Calculated properties

Y5TeSe5 (C2/m)
functional: SevenNet-0 (machine-learned potential)
conventional cell volume: 594.7 Å³
number of formula units Z: 2

Sc3AlTa4O16 (P-1, no. 2)
functional: r2SCANh
conventional cell volume: 274.3 Å³
number of atoms in the cell: 24
volume per atom: 11.43 Å³

orthorhombic CaTiO3 (Pnma)
functional: Hartree-Fock
conventional cell volume (20 atoms): 224.7 Å³
volume per atom: 11.23 Å³

RuCo2NiSi8 (R3m, no. 160)
functional: PBEsol
conventional cell volume (hexagonal axes, Z = 3): 473.2 Å³

SrCuSnO4 (I4mm, no. 107)
functional: PBEsol
conventional cell volume: 175.2 Å³
number of atoms in the cell: 14
volume per atom: 12.51 Å³

Fe2MnPd (Cmmm, no. 65)
functional: BLYP
remark: not the ground state
conventional cell volume: 113.7 Å³
number of atoms in the cell: 8
volume per atom: 14.21 Å³

Ca2Hg2Zn3S7 (Cm, no. 8)
functional: r²SCAN
conventional cell volume (28 atoms): 678.4 Å³
volume per atom: 24.23 Å³

Sr2Cu2CoO2S2 (I4/mmm, no. 139)
functional: r²SCAN
conventional cell volume (18 atoms): 282.4 Å³

Mg2HgZnO4 (P4/mmm, no. 123)
functional: r²SCAN
conventional cell volume: 89.65 Å³
number of atoms in the cell: 8

Ti2CrMo3 (R-3m, no. 166)
functional: MACE-MPA-0 (machine-learned potential)
conventional cell volume (hexagonal axes, Z = 3): 286.0 Å³

Ti4FeC2N3 (R3m, no. 160)
functional: AM05
conventional cell volume (hexagonal axes): 273.8 Å³
number of atoms in the cell: 30
volume per atom: 9.126 Å³

Li6CdS4 (P-42m, no. 111)
functional: r2SCANh
conventional cell volume: 191.1 Å³
number of atoms in the cell: 11

Pt2TiGa (P6_3/mmc, no. 194)
functional: r²SCAN
conventional cell volume: 128.0 Å³
number of atoms in the cell: 8
volume per atom: 16.00 Å³

VH (Cccm, no. 66)
functional: r²SCAN
conventional cell volume: 66.56 Å³
number of formula units Z: 4

Nb2Ti2CN3 (Cmmm)
functional: PBEsol
conventional cell volume: 161.6 Å³
number of formula units Z: 2
volume per atom: 10.10 Å³

Rb2MgSnSe4 (I-42m)
functional: r2SCAN+rVV10
conventional cell volume: 471.5 Å³
number of formula units Z: 2
volume per atom: 29.47 Å³